Computed values

DFT (r2SCAN) run on V6MnFe (Pm-3, #200) finished: Vzz(V) = 4.64 ×10²¹ V/m², ηQ(V) = 0.01, magnitude of CQ(V) = 5.83 MHz, highest NQR transition frequency for V = 1.25 MHz, Vzz(Mn) = 0.00 ×10²¹ V/m², Vzz(Fe) = 0.00 ×10²¹ V/m²
DFT (r2SCAN) run on NaSr3TaO6 (R-3c, #167) finished: stiffness matrix element C11 = 177 GPa, stiffness matrix element C12 = 76.1 GPa, stiffness matrix element C13 = 52.7 GPa, stiffness matrix element C33 = 198 GPa, stiffness matrix element C44 = 58.7 GPa, stiffness matrix element C14 = 0.5 GPa